{"formula": "Sr2ZnGe2O7", "sg": "P-421m", "case": "(100) surface, ending in half a plane of ZnO over O, from the bulk band edges", "xc": "r2SCAN", "surface electron affinity [eV]": 2.7}
{"formula": "α-NaFeO2-type HfSrN2", "sg": "No. 166", "xc": "r2SCAN", "high-frequency dielectric constant": 8.57, "ε_ionic": 99.6, "refractive index": 2.93, "birefringence": 0.152, "below-gap reflectance": 0.241, "electronic polarizability [Å³ per formula unit]": 9.76}
{"formula": "ZrSrO2S", "sg": "No. 99", "xc": "SevenNet-l3i5 (machine-learned potential)", "remark": "without LO-TO splitting", "highest optical phonon frequency at Γ [1/cm]": 479}
{"formula": "ScPd3(110) [Pm-3m] on a MgAl2O4(110) [Fd-3m] substrate", "xc": "r2SCAN+rVV10", "minimum distance across the interface d_min [Å]": 1.99}